DFT results

With r2SCAN+U, we obtain for BeMoF5 (C2/c) a principal EFG component Vzz at the Be site of -0.079 ×10²¹ V/m², a quadrupole asymmetry parameter for beryllium of 0.69, a magnitude of the Be quadrupole coupling constant of 0.101 MHz, a Be NQR frequency ν_NQR (highest line) of 0.054 MHz, a principal EFG component Vzz at the Mo site of 1.22 ×10²¹ V/m² and a quadrupole asymmetry parameter for molybdenum of 0.14.

Calculations on a sheet of GeP (two layers, parallel, P over Ge) with rVV10 yield a CBM depth below vacuum of 4.99 eV.

Calculations on C10H11ClCuN4O (P-1) with HSE06 yield a magnitude of the largest Cu magnetic moment within atomic spheres of 0.71 μ_B.

Calculations on Pu5Pb3 (I4/mcm) with r2SCAN yield a total magnetic moment per atom of 3.65 Bohr magnetons per atom.

Calculations on LiTaOsSi (F-43m) with MS2 yield a ΔEf of -0.36 eV per atom.

Calculations on Rb2VCl5F (I4mm) with r2SCAN+U+rVV10 yield a volume of 25.5 Å3/atom.

With r2SCAN, we obtain for HfPd4Pt3 (Immm) a ΔEf of -0.58 eV per atom.

With HSE06, we obtain for a zirconium–carbon defect pair (Zr_Si–C_O) in alpha-quartz silica (P3221) a magnetic moment (q = 0) of 2 μ_B.

With r2SCAN, we obtain for Fr2TeO2F4 (C2/m) a modulus of rigidity (G) of 9.9 GPa, a Young's modulus of elasticity of 25.9 GPa, a Poisson ratio (ν) of 0.31, a crystallographic density Dx of 6.12 g/cc, a bulk modulus (K) of 21.2 GPa and a universal anisotropy index A^U of 1.1.

With r2SCAN, we obtain for CsGaUO2(PO4)2 (P-1) a shortest P–O bond length of 1.52 angstrom, a shortest U–O bond length of 1.78 angstrom, a shortest Ga–O bond length of 1.81 angstrom and a shortest Cs–O bond length of 3.11 angstrom.

With r2SCAN + spin-orbit coupling, we obtain for HoMgIn (P-62m) (remark: The undoped crystal's own electrons and holes change the coefficient by 10 μV/K or more up to 10²⁰ per cm³ at 300 K, up to 10²¹ at 600 K and up to 10²¹ at 900 K, and the second set's often at heavier doping and lower temperature too. Those values, of which some even have their sign reversed, hang on the overlap, and on giving electrons and holes the same relaxation time. r2SCAN can close a real gap. In the DFT code and without spin-orbit coupling, HSE06 gives these bands no gap) an intrinsic a-axis conductivity normalised by the relaxation time τ at 300 K of 46 ×10¹⁸ per Ω m s, an intrinsic a-axis conductivity normalised by the relaxation time τ at 600 K of 47 ×10¹⁸ per Ω m s, an intrinsic a-axis conductivity normalised by the relaxation time τ at 900 K of 50 ×10¹⁸ per Ω m s, a c-axis electrical conductivity per relaxation time σ/τ of the undoped material at 300 K of 110 ×10¹⁸ per Ω m s, a c-axis electrical conductivity per relaxation time σ/τ of the undoped material at 600 K of 110 ×10¹⁸ per Ω m s and a c-axis electrical conductivity per relaxation time σ/τ of the undoped material at 900 K of 110 ×10¹⁸ per Ω m s.

Calculations on Sr4GeN4 (P21/c) with r2SCAN yield a CBM effective mass of 0.34 m_e.

With HSE06 with r2SCAN's spin-orbit shift, we obtain for the Mo0.25W0.75S2/MoTe2 vdW heterojunction a theoretical bandgap of MoTe2 of 1.37 eV and a theoretical bandgap of Mo0.25W0.75S2 of 2.05 eV.

With LDA, we obtain for NaRuS2 (P-3m1) a lowest ω_opt(Γ) (< 0 if imaginary) of 118.8 1/cm.

With r2SCAN, we obtain for Sr3Ga (P4/mmm) a volume of 41.8 Å3/atom.

Calculations on Hg2Cd2Se3Te (P-4m2) with WC yield a lowest ω_opt(Γ) (< 0 if imaginary) of 19.03 1/cm.

Calculations on Li4GdSbO6 (C2) with HSE06 yield a theoretical Eg^dir of 5.02 eV and a bandgap calculated with spin–orbit coupling (SOC) of 4.88 eV.

Calculations on ZnGa4As4S (R3m) with r2SCAN yield a maximum e33 over all directions of 0.24 C/m2, a maximum longitudinal piezoelectric coefficient d33* of 2.0 pC/N, a maximum shear piezoelectric response d_shear of 3.5 pC/N, a magnitude of the hydrostatic piezoelectric coefficient dh of 0.5 pC/N, an effective g33 along the optimum direction of 18.1 mV m/N and a highest thickness coupling coefficient k_t² of 0.3 %.

With HSE03, we obtain for Hf4N2AsSb (P-6m2) a theoretical E_gap of 0.00 eV.

With r2SCAN+rVV10, we obtain for ScBO3(10-14) covered by Sr2SnS4(010) a work of separation (WoS) of 0.57 J/m^2, a shortest nearest-neighbour distance across the interface of 2.34 angstrom and an interface dipole potential of -0.48 eV.

With r2SCAN, we obtain for HfTiAs2 (P-6m2) (remark: metallic, and in good metals electrons carry most of the heat) a ratio of bulk modulus to shear modulus of 1.70, a longitudinal sound velocity of 5.24 km s⁻¹, a shear wave velocity of 3.01 km s⁻¹, a Debye sound velocity vD of 3.34 km s⁻¹, a Debye temperature of 376 K and a κ_min of 0.89 W/mK.

With r2SCAN, we obtain for Ni5SiB (P4/mmm) a mean Bader atomic volume of nickel of 10.3 Å^3, a mean Bader atomic volume of silicon of 10.5 Å^3 and a mean Bader atomic volume of boron of 7.5 Å^3.

Calculations on Ba2Pt4GaSn3 (P-4m2) with r2SCAN yield an occupation n_4p per Ga atom of 2.2, an EF-referenced center of mass of the occupied Ga 4p partial DOS of -3.09 eV, an occupation n_5s per Sn atom of 1.5, an EF-referenced center of mass of the occupied Sn 5s partial DOS of -7.59 eV, an occupation n_5p per Sn atom of 2.9 and an EF-referenced center of mass of the occupied Sn 5p partial DOS of -3.17 eV.

With r2SCAN, we obtain for CoIn (P6/mmm) a total magnetic moment per atom of 0.81 Bohr magnetons per atom.